Ti4CoNi [P4/mcc] by DFT (r2SCAN) -> unit cell volume (Z = 2) 176.5 Å³, volume per atom 14.71 Å³
ScTi2PdN [I4/mcm] by rSCAN -> unit cell volume 290.2 Å³, number of formula units Z 4
Y2AuPd3 [P4mm] by DFT (PBEsol) -> unit cell volume 113.5 Å³, number of formula units Z 1
SrCa2N2 [P-3m1] by r²SCAN+SOC -> unit cell volume (5 atoms) 92.25 Å³
orthorhombic ZnGeN2 by AM05 -> unit cell volume (Z = 4) 182.9 Å³
GdSc15O24 [R-3] by DFT (r2SCAN) -> unit cell volume (hexagonal axes) 1453 Å³, number of atoms in the cell 120, volume per atom 12.11 Å³
h-BN-type ZnO [P63/mmc] by DFT (r2SCAN) -> unit cell volume (4 atoms) 45.40 Å³
Sc2Mo2BC2 [P1] by SevenNet-0 (machine-learned potential) -> unit cell volume (14 atoms) 193.0 Å³, volume per atom 13.78 Å³
C4SiGe3 [R3m] by GFN1-xTB (tight binding) -> unit cell volume (hexagonal axes) 314.2 Å³, number of atoms in the cell 24
CaMg2Pt3 [P4/mmm] by r²SCAN+SOC -> unit cell volume (6 atoms) 101.2 Å³, volume per atom 16.87 Å³
Ba2CdGeO5 [Pmm2] by DFT (r2SCAN) -> unit cell volume 151.9 Å³, number of formula units Z 1, volume per atom 16.87 Å³
HfTe5 [Cmcm] by PET-OMAD-S+D3(BJ) (machine-learned potential) -> unit cell volume (24 atoms) 703.6 Å³
barite (BaSO4) by r²SCAN+D4 -> unit cell volume (24 atoms) 344.2 Å³
NaMn2FeO6 [Pmmn] by DFT (r2SCAN) -> unit cell volume 189.6 Å³, number of atoms in the cell 20
Ca5Sb3 [P63/mcm] by r²SCAN+rVV10 -> unit cell volume (16 atoms) 488.0 Å³, volume per atom 30.50 Å³
Nb2MnC2 [P-3m1] by DFT (r2SCAN) -> unit cell volume 61.30 Å³, number of formula units Z 1, volume per atom 12.26 Å³
SrCu4Ag [F-43m] by BLYP -> unit cell volume 423.8 Å³, number of formula units Z 4
D022-type Ni3Al by hybrid DFT (HSE06) -> unit cell volume 88.01 Å³, number of atoms in the cell 8
K2O [Pnma] by DFT (r2SCAN) -> unit cell volume (12 atoms) 237.2 Å³
Ag2In [Fd-3m] by HISS -> unit cell volume (24 atoms) 488.4 Å³, volume per atom 20.35 Å³
Na2GeCl4 [Cmmm] by TM -> unit cell volume (Z = 2) 341.4 Å³
ZrSi4C5 [R3m] by DFT (PBE) -> unit cell volume (hexagonal axes) 349.2 Å³, number of formula units Z 3
Pb2Ge3Si3 [Amm2] by HISS -> unit cell volume (16 atoms) 400.7 Å³, volume per atom 25.04 Å³
Ga2Ge2S7 [Imm2] by r²SCAN+rVV10 -> unit cell volume (Z = 2) 480.9 Å³